At the HSE06 level, the point defect V_Ag^{0} (4-fold site) in Sr2Ag3Zn4Sn (P-4m2) (vs. pure elements, 30 atoms/cell) (remark: doubtful: it includes the strain energy of another functional's geometry) shows a formation enthalpy of 0.5 eV.

According to r2SCAN+D3(BJ), the point defect O_i^{0} in SrLaPt2P2 (P63/mmc) (vs. pure elements, 36 atoms/cell) has a formation enthalpy of -3.0 eV.

According to r2SCAN+SOC, a neutral Zn-on-Al antisite (site 3 of 3) in Ca2PdZn3Al4 (P-4m2) (30-atom cell, from the pure elements) (remark: doubtful: it includes the strain energy of another functional's geometry) has a formation enthalpy of 0.3 eV.

At the MACE-MPA-0 (machine-learned potential) level, the point defect Cl_i^{0} in RbCuCl3 (C2/c) (vs. pure elements, 40 atoms/cell) (remark: doubtful) shows a formation enthalpy of 0.5 eV.

At the PET-MAD-S 1.6 (machine-learned potential) level, a neutral Pt vacancy (6-fold site) in SrPt4B (P6/mmm) (36-atom cell, from the pure elements) shows a formation enthalpy of 1.0 eV.

According to r2SCAN, the point defect V_S^{0} in Nd2CuInS5 (Pnma) (S-rich regime) has a formation enthalpy of 2.5 eV.

At the r2SCAN level, the point defect V_Sm^{0} in SmCo2In (Pmma) (Sm-rich regime) shows a formation enthalpy of 2.5 eV.

At the LDA level, the point defect V_Ga^{0} in Zn2Ga2Al3 (P-1) (vs. pure elements, 28 atoms/cell) (remark: doubtful: it includes the strain energy of another functional's geometry) shows a formation enthalpy of 0.4 eV.

At the r2SCAN+D3(BJ) level, the point defect H_i^{0} in BaMg2Ag4 (I4/mmm) (vs. pure elements, 28 atoms/cell) shows a formation enthalpy of 0.2 eV.

According to r2SCAN, the point defect V_Zr^{0} in ZrB12 (Fm-3m) (Zr-rich regime) has a formation enthalpy of 5.1 eV.

According to MACE-MPA-0 (machine-learned potential), a neutral O vacancy in KPO2H2 (C2/c) (24-atom cell, from the pure elements) (remark: doubtful: it relaxed to a cell whose proportions differ from the given one's by over 8%) has a formation enthalpy of 4.2 eV.

According to WC, a neutral Ni interstitial in KNiRhCl6 (P312) (27-atom cell, from the pure elements) (remark: doubtful: it includes the strain energy of another functional's geometry) has a formation enthalpy of 2.2 eV.

According to rev-vdW-DF2, the point defect V_Mo^{0} (site 2 of 2) in Mo2Ir3Rh3 (P-6m2) (vs. pure elements, 24 atoms/cell) (remark: doubtful: it includes the strain energy of another functional's geometry) has a formation enthalpy of 2.6 eV.